Calculated properties

According to DFT-LDA, GaGe$_3$ (Fm-3m) (remark: doubtful) has a density of states within about 0.2 eV of the Fermi level of 0.548 states/eV per atom and a mean Fermi velocity of 10.27 10⁵ m/s.
According to GGA-PBE, Mn$_2$LiF$_6$ (P4$_2$/mnm) has an energy of formation of -2.5 eV per atom.
At the r²SCAN+U level, Cr$_2$FeLiO$_6$ (R3) (remark: the magnetic order is undecided) shows a largest atomic moment of 3.88 μB, a magnetisation of 0.12 T, a size of the spin polarisation at Fermi level of 100 % and a lead of parallel spins over the best other order of -6 meV per magnetic atom.
According to MACE-MPA-0 (machine-learned potential), rock-salt CaSe (Fm-3m) (at 3 GPa) has a volume of 25 Å³ per atom.
According to r²SCAN, RuCr$_2$TlO$_8$ (C2/m) has a density of 4.82 g/cm³, an energy above competing phases of 22 meV/atom and a cohesive energy of 4.77 eV/atom.
According to r²SCANh, MoLiKO$_4$ (P6$_3$) has a volume of 17 Å³ per atom.
According to r²SCAN, RaCO$_3$ (P6$_3$mc) has a net moment of 0.0 μB per atom.
At the r²SCAN level, GaAgPd$_2$ (Immm) shows a density of 10.69 g/cm³, an energy above competing phases of 29 meV/atom, a cohesive energy of 3.93 eV/atom and a states at Fermi level of 0.27 per eV per atom.
At the GGA-PBE level, SbB$_3$O$_6$ (P1) shows a net moment of 0.0 μB per atom.
According to r²SCAN+rVV10, TiUO$_5$ (P222$_1$) has a density of 6.56 g/cm³, an energy above competing phases of 121 meV/atom and a cohesive energy of 6.79 eV/atom.
According to HSE, Mg$_2$CaAs$_2$ (P-3m1) has an energy of formation of -1.1 eV per atom.
According to GGA-PBE, Rh$_9$Co (C2/m) has a net moment of 0.0 μB per atom.
At the r²SCAN+rVV10 level, TlGe$_2$I$_5$ (I4/mcm) shows a net moment of 0.0 μB per atom.
At the r²SCAN+rVV10 level, PbLi$_2$F$_6$ (P-31m) shows an energy of formation of -2.7 eV per atom.
At the r²SCAN level, Sc2Sn7 (Immm) shows a share of sunlight that a flat surface absorbs of 25 %, a plasmonic quality −ε1/ε2 at 633 nm of 0.70, a reflectance at 633 nm of 72 %, a transmittance of daylight through a film 10 nm thick of 18 %, a contrast of the reflectance between polarisations at 633 nm of 3 points and a ratio of the second-greatest to the greatest of the three principal plasma energies of 0.94.
At the r²SCAN+rVV10 level, Zn$_2$MnAs$_2$ (P-3m1) shows a net moment of 0.0 μB per atom.
At the Stillinger-Weber (force field) level, wurtzite CdS (P63mc) (+2% biaxial strain in the (0001) plane) shows a lowest optical phonon at the zone centre (negative if imaginary) of 95.44 cm⁻¹.
According to GGA-PBEsol, zinc-blende HgSe (F-43m) (temperature: 300, doping: 20) has a conductivity mass with 10²⁰ electrons per cm³ at 300 K of 0.29 mₑ, a complexity factor with 10²⁰ electrons per cm³ at 300 K of 0.8, a conductivity mass with 10²⁰ holes per cm³ at 300 K of 0.66 mₑ, a complexity factor with 10²⁰ holes per cm³ at 300 K of 1.7 and a peak power factor with holes at 300 K for 10 fs along the best axis of 5.6 μW/(cm K²).
At the GW (G0W0 from r²SCAN) level, NaLiSiF6 (P321) shows a calculated band gap of 13.7 eV.
According to DFT-LDA, ZnLa (Pm-3m) (pressure: 2 GPa) has a density of states within about 0.2 eV of the Fermi level of 0.947 states/eV per atom and a mean Fermi velocity of 4.732 10⁵ m/s.
According to r²SCAN+rVV10, ZnNaSb (P4/nmm) has a width of the hyperbolic range of photon energy of 0.05 eV, a chroma C* of 6, a lightness L* of 72, a redness a* of -1, a yellowness b* of -6 and a share of sunlight that a flat surface absorbs of 62 %.
When ZnS (cubic, F-43m) is measured, the thermal conductivity is 27 W/(m K) (single crystal, undoped). When unstrained ZnS (zincblende, F-43m) is measured, the thermal conductivity is 0.26 W/(cm K), or 26 W/(m K) (300 K). At the GGA-PBEsol level, zinc-blende ZnS (F-43m) (-3% biaxial strain in the (001) plane) shows a lowest optical phonon at the zone centre (negative if imaginary) of 288.0 cm⁻¹, a mean lattice thermal conductivity at 300 K of 43.74 W/(m K), a lattice thermal conductivity across the c axis at 300 K of 42.09 W/(m K), a lattice thermal conductivity along the c axis at 300 K of 47.02 W/(m K) and a mean lattice thermal conductivity at 300 K with a single isotope of each element of 51.46 W/(m K).
According to GGA-PBEsol, AlGaP$_2$ (R3m) has an elastic Debye temperature of 472.4 K.
At the r²SCAN level, VCr$_3$O$_8$ (Immm) shows a volume of 10 Å³ per atom.
As measured, unstrained BAs (zincblende, F-43m) has a band gap of 1.82 eV. At the GFN1-xTB (tight binding) level, cubic BAs (under biaxial strain of -3% in the (001) plane) shows a calculated band gap of 0.9 eV.
According to PBEsol+DMFT at 600 K, V$_2$LiO$_4$ spinel (double counting: following, kelvin: 600) has a magnetic ions' share of the states at the poorer edge of the gap by DMFT, taken as 0 if there is no gap or a wide band sets it of 0.0 %.
According to r²SCAN, Cu$_7$Na$_2$S$_6$ (P3m1) has an energy of formation of -0.5 eV per atom.
At the r²SCAN level, TlPd$_3$H (Pm-3m) shows a density of 12.72 g/cm³, an energy above competing phases of -90 meV/atom, a cohesive energy of 3.63 eV/atom and a states at Fermi level of 0.08 per eV per atom.
At the r²SCAN level, HgAgF$_4$ (I4/mcm) shows a density of 7.58 g/cm³, an energy above competing phases of -6 meV/atom and a cohesive energy of 2.62 eV/atom.
At the r²SCANh level, TaLaRa$_2$O$_6$ (P-3m1) shows an energy of formation of -3.1 eV per atom.
According to Stillinger-Weber (force field), Cd4SSeTe2 (No. 6) (under biaxial strain of +3% in the (001) plane) has a lowest optical phonon at the zone centre (negative if imaginary) of 54.13 cm⁻¹.
At the r²SCAN+rVV10 level, BaP$_2$F$_{12}$ (P-1) shows a volume of 13 Å³ per atom.